First-principles data

formula; space group; method; result
ZrTiMoPd; P4mm; PET-OMat-S (machine-learned potential); unit-cell volume (Z = 1) 69.18 Å³
K2SnHfTeSe3; Pm; SevenNet-l3i5 (machine-learned potential); "unit-cell volume (8 atoms) 246.2 Å³; volume per atom 30.78 Å³"